* tetragonal LiMgTcSi [No. 129]: r2SCAN meta-GGA density 4.56 g/cm³, energy above competing phases 122 meV/atom, cohesive energy 3.73 eV/atom, states at Fermi level 0.28 per eV per atom
* trigonal Ta2VTiC2 [No. 156]: GGA-PBEsol volume 12.7 Å³ per atom